{"formula": "BiLi2Sn", "sg": "P4/mmm, #123", "xc": "PBEsol", "volume of the unit cell (4 atoms) [Å³]": 87.40}
{"formula": "CSiTi2", "sg": "P4/mmm, #123", "xc": "HSE06", "volume of the unit cell (Z = 1) [Å³]": 52.29, "volume per atom [Å³]": 13.07}
{"formula": "Bi2CaS6Zr", "sg": "C2/c, #15", "xc": "r²SCAN", "unit-cell volume (Z = 8) [Å³]": 2190}
{"formula": "AlTi2", "sg": "P6_3/mmc, #194", "xc": "PET-MAD-S 1.6 (machine-learned potential)", "unit cell volume [Å³]": 99.40, "number of atoms in the cell": 6}
{"formula": "CuGa5Te8", "sg": "P-42m, #111", "xc": "r2SCAN+rVV10", "cell volume (Z = 1) [Å³]": 415.9}
{"formula": "AuInNi4", "sg": "C2/m, #12", "xc": "CHGNet 0.3.0 (machine-learned potential)", "unit cell volume [Å³]": 162.8, "number of formula units Z": 2, "volume per atom [Å³]": 13.57}
{"formula": "CdPbRb2", "sg": "Cmcm, #63", "xc": "r²SCAN", "volume of the conventional unit cell [Å³]": 687.9, "number of atoms in the cell": 16}
{"formula": "Au7Ca2In", "sg": "P-4m2, #115", "xc": "r²SCAN", "unit-cell volume (Z = 1) [Å³]": 216.7}
{"formula": "CuK3O3", "sg": "Cmcm, #63", "xc": "r²SCAN", "unit-cell volume [Å³]": 528.6, "number of formula units Z": 4}
{"formula": "C6H14Cl2MnN2O4", "sg": "P2_1, #4", "xc": "r2SCAN+rVV10", "unit cell volume [Å³]": 573.6, "number of atoms in the cell": 58}
{"formula": "Ni3Pd2Th", "sg": "Cmmm, #65", "xc": "r²SCAN", "conventional cell volume (Z = 2) [Å³]": 185.8, "volume per atom [Å³]": 15.48}
{"formula": "Na2La2Ag(BO3)3", "sg": "Ima2", "xc": "r²SCAN", "volume of the conventional unit cell [Å³]": 866.3, "number of formula units Z": 4, "volume per atom [Å³]": 12.74}
{"formula": "LiPaS4Sc", "sg": "Imma, #74", "xc": "r²SCAN", "unit cell volume (28 atoms) [Å³]": 667.2}
{"formula": "AuB2CoEr", "sg": "I-4m2, #119", "xc": "MACE-MPA-0 (machine-learned potential)", "unit cell volume [Å³]": 125.6, "number of atoms in the cell": 10}
{"formula": "Fe3Pb", "sg": "P6_3/mmc, #194", "xc": "EAM (force field)", "unit-cell volume (8 atoms) [Å³]": 128.0}
{"formula": "CSnV2 MAX phase", "xc": "PET-MAD-S 1.6 (machine-learned potential)", "unit-cell volume [Å³]": 107.4, "number of atoms in the cell": 8}